First-principles data

Crystal & Symmetry & Method & Remark & Result \\
\hline
cubic AlCl6LiRb2 & Fm-3m, cubic & r²SCAN & - & volume of the unit cell 956.1 Å³; number of atoms in the cell 40 \\
hexagonal AlC6Si5Ti12 & P-62m, hexagonal & PET-OMAD-S (machine-learned potential) & - & volume of the unit cell (24 atoms) 305.5 Å³ \\
K4H4TeS3 & P1 & HSE & - & volume of the unit cell 288.1 Å³; number of formula units Z 1 \\
Bi2SSeCl2 & Cm & MACE-MPA-0+D3(BJ) (machine-learned potential) & - & volume of the unit cell (Z = 2) 349.4 Å³ \\
trigonal CrSe2Te4W2 & P3m1, trigonal & rev-vdW-DF2 & - & volume of the unit cell (9 atoms) 220.2 Å³ \\
orthorhombic Mn2O4Sn & Cmmm, orthorhombic & r²SCAN & - & volume of the unit cell (Z = 2) 177.1 Å³; volume per atom 12.65 Å³ \\
orthorhombic Mg5Rh6V & Cmmm, orthorhombic & PET-MAD-S 1.6 (machine-learned potential) & - & volume of the unit cell (24 atoms) 346.0 Å³; volume per atom 14.42 Å³ \\
1T-PtTe2 & - & rSCAN & - & volume of the unit cell 78.01 Å³; number of atoms in the cell 3; volume per atom 26.00 Å³ \\
Li2MgIn & F-43m & r²SCAN & - & volume of the unit cell 313.4 Å³; number of formula units Z 4 \\
orthorhombic MoSi8TiW2 & Cmmm, orthorhombic & GGA-PBEsol & - & volume of the unit cell 323.0 Å³; number of atoms in the cell 24 \\
triclinic GaMoN5Zr2 & P1, triclinic & r²SCAN & - & volume of the unit cell (Z = 8) 886.3 Å³; volume per atom 12.31 Å³ \\
rhombohedral CoCu2S8Sn3 & R-3m, rhombohedral & r²SCAN & - & volume of the unit cell (hexagonal axes) 815.2 Å³; number of formula units Z 3 \\
tetragonal KRb3S2 & P-4m2, tetragonal & GGA-PBEsol & - & volume of the unit cell 219.6 Å³; number of formula units Z 1 \\
tetragonal AlB3O6 & I41md, tetragonal & GGA-PBE & - & volume of the unit cell 1551 Å³; number of atoms in the cell 40; volume per atom 38.77 Å³ \\
VCrSe4 & P2/m & rVV10 & doubtful & volume of the unit cell (6 atoms) 124.8 Å³; volume per atom 20.80 Å³ \\
cubic O3PrV & Pm-3m, cubic & GGA-PBEsol & - & volume of the unit cell 54.96 Å³; number of formula units Z 1 \\
rhombohedral AlCrO3 & R-3, rhombohedral & r2SCAN+rVV10 & - & volume of the unit cell (hexagonal axes, 30 atoms) 270.9 Å³ \\
CuPt-type As2GaIn & - & DFT-LDA & - & volume of the unit cell (hexagonal axes) 296.9 Å³; number of formula units Z 3 \\
rhombohedral AlF6In & R-3, rhombohedral & r2SCAN+rVV10 & - & volume of the unit cell (hexagonal axes, 24 atoms) 286.8 Å³ \\
trigonal CdGe2I6 & P-31m, trigonal & r2SCAN+rVV10 & - & volume of the unit cell 321.2 Å³; number of formula units Z 1 \\
rhombohedral Al7Ca2 & R-3m, rhombohedral & r²SCAN & - & volume of the unit cell (hexagonal axes, 54 atoms) 1088 Å³ \\
tetragonal KN3Zr2 & I4/mmm, tetragonal & GGA-PBEsol & - & volume of the unit cell (Z = 2) 186.0 Å³; volume per atom 15.50 Å³ \\
tetragonal SeSn2Te & P4/mmm, tetragonal & GGA-PBE & - & volume of the unit cell 121.4 Å³; number of formula units Z 1 \\
trigonal Ba2In6Sn & P-3m1, trigonal & r²SCAN & - & volume of the unit cell 271.9 Å³; number of formula units Z 1 \\